compound & symmetry & system & functional & remark & result \\
\hline
Ni$_3$In$_2$Se$_2$ shandite & - & - & PBEsol+DMFT & - & linear specific heat coefficient γ 10.549 mJ/(mol K²) \\
LiNb$_2$OTe$_4$Cl$_{10}$ & P1 & - & r2SCAN+rVV10 & - & formation energy relative to the convex hull 28 meV/atom; cohesive energy per atom 3.63 eV/atom; electronic DOS g(E$_F$) 0.22 per eV per atom; bare electronic specific heat coefficient γ 9.4 mJ/(mol K²); volumetric mass density 3.74 g/cc; ΔE$_f$ with SOC -1.345 eV/atom \\
Pb$_2$SrS$_3$ & P$\bar{3}$m1 & - & r2SCAN & - & minimum optical phonon frequency ω$_{min}$ at the Γ point (imaginary modes negative) 41.09 1/cm; coefficient of linear expansion at room temperature averaged over the three principal axes 19.81 ppm/K; basal-plane linear expansion coefficient α$_⊥$ at room temperature 21.68 ppm/K; linear thermal expansion coefficient parallel to the c axis at room temperature 16.07 ppm/K; Grüneisen parameter at room temperature 2.276; heat capacity at room temperature under constant pressure 149.88 J/(mol K) \\
Co$_2$PtPd & Pmmm & - & PBEsol+DMFT & - & linear specific heat coefficient γ 116.16 mJ/(mol K²) \\
Sr$_5$Cr$_3$O$_{12}$F & P2$_1$ & - & r2SCAN+U & - & constant-volume heat capacity (Cv, 50 K) 99 J/(mol K); constant-volume heat capacity (Cv, 100 K) 225 J/(mol K); constant-volume heat capacity (Cv, 200 K) 353 J/(mol K); constant-volume heat capacity (Cv, 298 K) 414 J/(mol K); constant-volume heat capacity (Cv, 600 K) 485 J/(mol K); constant-volume heat capacity (Cv, 1000 K) 508 J/(mol K) \\
Sc$_2$SbSe & R$\bar{3}$m & - & r2SCAN & - & formation energy relative to the convex hull 38 meV/atom; cohesive energy per atom 4.74 eV/atom; electronic DOS g(E$_F$) 0.49 per eV per atom; bare electronic specific heat coefficient γ 4.64 mJ/(mol K²); volumetric mass density 5.28 g/cc; ΔE$_f$ with SOC -1.455 eV/atom \\
Mn2Co4Zn2C & I4/mmm & - & r2SCAN & - & formation energy relative to the convex hull 100 meV/atom; cohesive energy per atom 4.01 eV/atom; electronic DOS g(E$_F$) 0.51 per eV per atom; bare electronic specific heat coefficient γ 10.89 mJ/(mol K²); volumetric mass density 8.05 g/cc \\
Hf$_2$Zr$_3$TiN$_6$ & C2/m & - & r2SCAN & - & formation energy relative to the convex hull 57 meV/atom; cohesive energy per atom 7.17 eV/atom; electronic DOS g(E$_F$) 0.34 per eV per atom; bare electronic specific heat coefficient γ 9.7 mJ/(mol K²); volumetric mass density 9.16 g/cc; ΔE$_f$ with SOC -1.904 eV/atom \\
CsTlO2 & R-3m & - & r2SCAN & - & S$_{vib}$ at 50 K 19.6 J/(mol K); S$_{vib}$ at 100 K 50.4 J/(mol K); S$_{vib}$ at 200 K 99.2 J/(mol K); S$_{vib}$ at 298 K 133.6 J/(mol K); S$_{vib}$ at 600 K 200.0 J/(mol K); S$_{vib}$ at 1000 K 250.0 J/(mol K) \\
Ba$_5$Hg$_2$Sb$_4$O$_2$ & C2/m & - & r2SCAN+rVV10 & - & formation energy relative to the convex hull 0.0 meV/atom; cohesive energy per atom 3.78 eV/atom; electronic DOS g(E$_F$) 0.08 per eV per atom; bare electronic specific heat coefficient γ 2.5 mJ/(mol K²); volumetric mass density 7.02 g/cc; ΔE$_f$ with SOC -1.528 eV/atom \\
NbCoRhZn & F$\bar{4}$3m & - & r2SCAN & - & formation energy relative to the convex hull 25 meV/atom; cohesive energy per atom 4.88 eV/atom; electronic DOS g(E$_F$) 0.41 per eV per atom; bare electronic specific heat coefficient γ 3.84 mJ/(mol K²); volumetric mass density 9.54 g/cc \\
YMg$_2$Zn$_2$ & I4/mmm & - & r2SCAN & - & formation energy relative to the convex hull 50 meV/atom; cohesive energy per atom 2.34 eV/atom; electronic DOS g(E$_F$) 0.54 per eV per atom; bare electronic specific heat coefficient γ 6.40 mJ/(mol K²); volumetric mass density 4.26 g/cc \\
V$_2$Zn & Fmmm & - & r2SCAN & - & cohesive energy per atom 3.67 eV/atom; electronic DOS g(E$_F$) 0.70 per eV per atom; bare electronic specific heat coefficient γ 4.95 mJ/(mol K²); volumetric mass density 6.92 g/cc \\
DySc2In3Te6 & C2/m & - & r2SCAN+rVV10 & 4f levels left out & formation energy relative to the convex hull 25 meV/atom; electronic DOS g(E$_F$) 0.09 per eV per atom; bare electronic specific heat coefficient γ 2.5 mJ/(mol K²); volumetric mass density 6.08 g/cc; ΔE$_f$ with SOC -1.021 eV/atom \\
TiIrSi & Pnma & at 10 GPa & PBEsol+DMFT & - & linear specific heat coefficient γ 6.513 mJ/(mol K²) \\
Ca3EuSb2O & I4mm, No. 107 & - & r2SCAN+rVV10 & - & formation energy relative to the convex hull 2 meV/atom; cohesive energy per atom 4.38 eV/atom; electronic DOS g(E$_F$) 0.04 per eV per atom; bare electronic specific heat coefficient γ 0.63 mJ/(mol K²); volumetric mass density 4.88 g/cc; ΔE$_f$ with SOC -1.886 eV/atom \\